Crystal; Symmetry; Functional; Result; experiment
Pt₂La₅Sb; I4/mcm; DFT (r2SCAN); "energy above hull 27 meV/atom; cohesive energy 5.25 eV/atom; states at Fermi level 0.84 per eV per atom; unenhanced Sommerfeld coefficient 15.92 mJ/(mol K²); density 8.38 g/cm³; formation energy with spin-orbit coupling -1.046 eV/atom"; -
Ga₂CuNiSr₂; Ibam; DFT (r2SCAN); "energy above hull 53 meV/atom; cohesive energy 3.30 eV/atom; states at Fermi level 0.71 per eV per atom; unenhanced Sommerfeld coefficient 10.08 mJ/(mol K²); density 5.20 g/cm³"; -
Er2MnC4; P-1; DFT (r2SCAN); "energy above hull 20 meV/atom; states at Fermi level 0.25 per eV per atom; unenhanced Sommerfeld coefficient 4.20 mJ/(mol K²); density 8.10 g/cm³; net moment without 4f moments 0.00 μB per formula unit"; -
Rh₂NiHf; P4/mmm; DFT (r2SCAN); "energy above hull 2 meV/atom; cohesive energy 6.17 eV/atom; states at Fermi level 0.76 per eV per atom; unenhanced Sommerfeld coefficient 7.16 mJ/(mol K²); density 12.82 g/cm³; formation energy with spin-orbit coupling -0.693 eV/atom"; -
filled skutterudite Pt₄UGe₁₂; -; DFT (r2SCAN); "energy above hull 24 meV/atom; cohesive energy 4.72 eV/atom; states at Fermi level 0.51 per eV per atom; unenhanced Sommerfeld coefficient 20.4 mJ/(mol K²); density 9.78 g/cm³; formation energy with spin-orbit coupling -0.318 eV/atom"; Sommerfeld coefficient 156.1 mJ/(mol K²) (filled skutterudite)
RhZr₂Si; Pmc2₁; DFT (r2SCAN); "energy above hull 82 meV/atom; cohesive energy 6.26 eV/atom; states at Fermi level 0.80 per eV per atom; unenhanced Sommerfeld coefficient 7.48 mJ/(mol K²); density 7.10 g/cm³"; -
CaPd2As; Pnma; DFT (r2SCAN); "energy above hull 0.0 meV/atom; cohesive energy 4.15 eV/atom; states at Fermi level 0.40 per eV per atom; unenhanced Sommerfeld coefficient 3.80 mJ/(mol K²); density 7.35 g/cm³"; -
Ni₄Co₅; I4/mmm; DFT (r2SCAN); "energy above hull 24 meV/atom; cohesive energy 4.69 eV/atom; states at Fermi level 0.87 per eV per atom; unenhanced Sommerfeld coefficient 18.45 mJ/(mol K²); density 9.22 g/cm³"; -
Ru₄NbY₃; P4/mmm; DFT (r2SCAN); "energy above hull 31 meV/atom; cohesive energy 5.83 eV/atom; states at Fermi level 0.36 per eV per atom; unenhanced Sommerfeld coefficient 6.80 mJ/(mol K²); density 8.56 g/cm³"; -
KTl2IrBr8; P2/m; r2SCAN+rVV10; "energy above hull 68 meV/atom; cohesive energy 2.85 eV/atom; states at Fermi level 0.51 per eV per atom; unenhanced Sommerfeld coefficient 14.4 mJ/(mol K²); density 5.67 g/cm³; formation energy with spin-orbit coupling -0.745 eV/atom"; -
Ga₃Ta₂Zr₄C₃; C2/c; DFT (r2SCAN); "energy above hull 0.0 meV/atom; cohesive energy 6.64 eV/atom; states at Fermi level 0.30 per eV per atom; unenhanced Sommerfeld coefficient 8.5 mJ/(mol K²); density 8.49 g/cm³; formation energy with spin-orbit coupling -0.801 eV/atom"; -
Ni₈B₂As; C2/m; DFT (r2SCAN); "energy above hull 73 meV/atom; cohesive energy 4.94 eV/atom; states at Fermi level 0.61 per eV per atom; unenhanced Sommerfeld coefficient 15.7 mJ/(mol K²); density 8.56 g/cm³"; -
Ni₉Ta₂Mg; P4/mmm; DFT (r2SCAN); "energy above hull 6 meV/atom; cohesive energy 5.22 eV/atom; states at Fermi level 0.12 per eV per atom; unenhanced Sommerfeld coefficient 3.5 mJ/(mol K²); density 10.64 g/cm³; formation energy with spin-orbit coupling -0.269 eV/atom"; -
Pu₂GdH₈; Immm; DFT (r2SCAN); "energy above hull 7 meV/atom; cohesive energy 3.28 eV/atom; states at Fermi level 0.30 per eV per atom; unenhanced Sommerfeld coefficient 7.8 mJ/(mol K²); density 9.71 g/cm³; formation energy with spin-orbit coupling -0.613 eV/atom"; -
La₈Ge₅As; I-4; DFT (r2SCAN); "energy above hull 6 meV/atom; cohesive energy 4.91 eV/atom; states at Fermi level 0.80 per eV per atom; unenhanced Sommerfeld coefficient 26.3 mJ/(mol K²); density 6.26 g/cm³"; -
Sc2CPo; P63/mmc; DFT (r2SCAN); "energy above hull 16 meV/atom; cohesive energy 5.29 eV/atom; states at Fermi level 0.43 per eV per atom; unenhanced Sommerfeld coefficient 4.04 mJ/(mol K²); density 6.77 g/cm³; formation energy with spin-orbit coupling -0.787 eV/atom"; -
Co₉Fe₂Y; P4/mbm; DFT (r2SCAN); "energy above hull 56 meV/atom; cohesive energy 4.73 eV/atom; states at Fermi level 0.90 per eV per atom; unenhanced Sommerfeld coefficient 25.6 mJ/(mol K²); density 8.12 g/cm³"; -
Ga₃Sr₂Si; Fmmm; DFT (r2SCAN); "energy above hull 0.0 meV/atom; cohesive energy 3.40 eV/atom; states at Fermi level 0.24 per eV per atom; unenhanced Sommerfeld coefficient 3.36 mJ/(mol K²); density 4.61 g/cm³"; -
Ga₂RhNiLa; P4/nmm; DFT (r2SCAN); "energy above hull 0.0 meV/atom; cohesive energy 4.69 eV/atom; states at Fermi level 0.47 per eV per atom; unenhanced Sommerfeld coefficient 5.55 mJ/(mol K²); density 8.14 g/cm³"; -
SnGa₄Zn₃La₂; P-4m2; DFT (r2SCAN); "energy above hull 51 meV/atom; cohesive energy 3.21 eV/atom; states at Fermi level 0.22 per eV per atom; unenhanced Sommerfeld coefficient 5.3 mJ/(mol K²); density 7.02 g/cm³; formation energy with spin-orbit coupling -0.522 eV/atom"; -
Sn₄IrRuCa₂; Amm2; DFT (r2SCAN); "energy above hull 4 meV/atom; cohesive energy 4.36 eV/atom; states at Fermi level 0.44 per eV per atom; unenhanced Sommerfeld coefficient 8.40 mJ/(mol K²); density 7.90 g/cm³; formation energy with spin-orbit coupling -0.528 eV/atom"; -
PtMg₂Sr₂; C2/c; DFT (r2SCAN); "energy above hull 91 meV/atom; cohesive energy 2.97 eV/atom; states at Fermi level 0.62 per eV per atom; unenhanced Sommerfeld coefficient 7.30 mJ/(mol K²); density 4.71 g/cm³; formation energy with spin-orbit coupling -0.413 eV/atom"; -
CaIrAl2; Cmcm; DFT (r2SCAN); "energy above hull 22 meV/atom; cohesive energy 4.86 eV/atom; states at Fermi level 0.43 per eV per atom; unenhanced Sommerfeld coefficient 4.00 mJ/(mol K²); density 5.90 g/cm³; formation energy with spin-orbit coupling -0.759 eV/atom"; -
V₂HgTe₄; C2/m; r2SCAN+rVV10; "energy above hull 91 meV/atom; cohesive energy 3.32 eV/atom; states at Fermi level 0.40 per eV per atom; unenhanced Sommerfeld coefficient 6.65 mJ/(mol K²); density 7.14 g/cm³; formation energy with spin-orbit coupling -0.372 eV/atom"; -